DFT results

| crystal | space group | functional | result |
|---|---|---|---|
| MgHgZn2S4 (magnesium mercury zinc sulfide) | P3m1 | PET-OMat-S (machine-learned potential) | volume of the conventional unit cell 180.1 Å³; number of formula units Z 1 |
| TaWCoPb intermetallic | I4/mmm | r²SCAN | volume of the conventional unit cell 305.9 Å³; number of atoms in the cell 16; volume per atom 19.12 Å³ |
| SrBi2O6 (strontium bismuth oxide) | P6_3/mcm | r²SCAN | volume of the conventional unit cell (18 atoms) 291.8 Å³ |
| CrVO3 (chromium vanadium oxide) | R3 | SevenNet-0 (machine-learned potential) | volume of the conventional unit cell (hexagonal axes, Z = 6) 315.5 Å³; volume per atom 10.52 Å³ |
| TiCr5Ga2 | P-4m2 | PBEsol | volume of the conventional unit cell 97.73 Å³; number of atoms in the cell 8; volume per atom 12.22 Å³ |
| Zr8Pt2AgAu intermetallic | I4/mmm | PBEsol | volume of the conventional unit cell (Z = 2) 480.1 Å³ |
| K2ZnCoH6 (potassium zinc cobalt hydride) | P-3m1 | MACE-MPA-0 (machine-learned potential) | volume of the conventional unit cell (Z = 1) 131.8 Å³ |
| Sc6Sn2O (scandium tin oxide) | P-3m1 | PBEsol | volume of the conventional unit cell (9 atoms) 172.8 Å³ |
| ordered Cd0.25Hg0.5Zn0.25S | P1 | HSE06 | volume of the conventional unit cell 388.3 Å³; number of atoms in the cell 16 |
| Cs2Cu2VTe4 (cesium copper vanadium telluride) | C222 | r2SCAN+rVV10 | volume of the conventional unit cell 570.4 Å³; number of formula units Z 2 |
| α-NaVO3 | C2/c | PBE | volume of the conventional unit cell 594.4 Å³; number of formula units Z 8 |
| fluorite-type LaH2 | - | PET-MAD-S 1.6 (machine-learned potential) | volume of the conventional unit cell 182.6 Å³; number of atoms in the cell 12 |